Ni4AlGaSi2Ge4 in P1, 1 + 1 superlattice by HSE06 (remark: doubtful: it includes the strain energy of another functional's geometry) -> formation energy per atom -0.3 eV per atom